{"formula": "LaRhGe₃", "sg": "I4mm", "xc": "r²SCAN", "volume [Å³ per atom]": 19.9}
{"formula": "ordered CdS₀.₆Se₀.₄", "sg": "R3m", "case": "+2% biaxial strain in the (0001) plane", "xc": "HSEsol", "calculated E_g^dir [eV]": 1.594}
{"formula": "Ir2Si", "sg": "Pnma", "experiment": "density 17.066 g/cm³ (X-ray)", "xc": "r²SCAN", "crystallographic density D_x [g/cm³]": 16.98, "decomposition energy (negative if stable) [meV atom⁻¹]": 75, "cohesive energy [eV/atom]": 6.80, "DOS at E_F [per eV per atom]": 0.45}
{"formula": "delafossite CuGaO₂", "sg": "R-3m", "case": "+2% biaxial strain in the (0001) plane", "xc": "LDA", "remark": "doubtful", "half-trace of the in-plane stress tensor (compression negative) [GPa]": 5.438}
{"formula": "Au₄HgPbSb₂", "sg": "Pm", "xc": "r²SCAN", "crystallographic density D_x [g/cm³]": 12.02, "decomposition energy (negative if stable) [meV atom⁻¹]": 50, "cohesive energy [eV/atom]": 2.76, "DOS at E_F [per eV per atom]": 0.31}
{"formula": "Rh₄Be₇", "sg": "P-6m2", "xc": "r²SCAN", "total magnetic moment per atom [μB/atom]": 0.00}
{"formula": "Ce in a {Tb₇Lu₅}[Sc₆Mg₂](Al₁₀Si₂)O₄₈ host", "xc": "PBEsol", "cell constant of the host material (a) [Å]": 12.196}
{"formula": "BeZnS₂", "sg": "P-4m2", "xc": "PBEsol", "lowest zone-centre optic mode frequency (negative when imaginary) [cm^-1]": 144.2, "orientationally averaged electronic relative permittivity ε_r,∞": 5.750, "direction-averaged n(0)": 2.398, "optical anisotropy Δn (n_e − n_o)": 0.026}